DFT results

Ge4Se9 (Pca21) by r2SCAN+rVV10 -> calculated min. direct gap 1.68 eV
La<sub>5</sub>Sn<sub>3</sub>C (P6<sub>3</sub>/mcm) by r2SCAN meta-GGA -> net spin moment 0.1 μ_B/atom
NiFeGaO4 (Imma) by r2SCAN+U -> m(Ni) -1.63 μ_B, m(Fe) 3.78 μ_B
SrNiSn4 (Cmcm), 119Sn Mössbauer spectrum by r2SCAN meta-GGA -> mean IS (vs. CaSnO<sub>3</sub> or SnO<sub>2</sub>) 2.36 mm/s
LiNb<sub>3</sub>O<sub>8</sub> (C2/c) by r2SCAN shifted to the HSE06 gap -> refractive index n<sub>b</sub> at 589 nm 2.23, n (λ = 589 nm, E at 43° to c) 2.30, refractive index at 589 nm in a direction 44° from the a axis 2.40
Sr<sub>2</sub>ZnAl<sub>3</sub> (Pmm2) by r2SCAN meta-GGA -> average partial charge on strontium by Bader partitioning 1.33 e, average partial charge on zinc by Bader partitioning -1.07 e, average partial charge on aluminum by Bader partitioning -0.53 e
Zr3Zn4Ga2 (C2/m) by r2SCAN meta-GGA -> reflectance (λ = 450 nm) 41 %, reflectance (λ = 550 nm) 48 %, reflectance (λ = 633 nm) 51 %, reflectance (λ = 650 nm) 51 %
CaMo<sub>2</sub>O<sub>4</sub> (Cm) by r2SCAN+U shifted to the HSE06 gap -> calculated onset energy in excess of the band gap E<sub>g</sub> 0.32 eV, absorption threshold for vertical transitions at α = 10 μm⁻¹ 3.75 eV, α at 589 nm (direct transitions only) 0.00 per μm, theoretical maximum power conversion efficiency of a 0.5 μm thick solar cell from direct absorption 5.5 %
AgBi<sub>2</sub>AsS<sub>2</sub> (I-4m2), at 1 GPa by MACE-MPA-0 (machine-learned potential) -> softest optical mode frequency at q = 0 (negative if unstable) 33.75 1/cm
MnIn<sub>2</sub>Zr<sub>2</sub>Se<sub>6</sub> (C2/m) by r2SCAN+rVV10 -> K<sub>0</sub> 36 GPa
MgO (Fm-3m), N on O's site next to N on O's site by r2SCAN meta-GGA -> metastable (+2/+1) thermodynamic transition level above the valence band edge 1.56 eV, metastable (+1/0) thermodynamic transition level above the valence band edge 1.26 eV, metastable (0/−1) thermodynamic transition level above the valence band edge 1.44 eV
RbScP<sub>2</sub>S<sub>7</sub> (C2) by r2SCAN+rVV10 -> electron effective mass perpendicular to the bc plane 0.51 m_0, electron effective mass along [010] 0.74 m_0, electron effective mass m<sub>e</sub>* along the c direction 4.6 m_0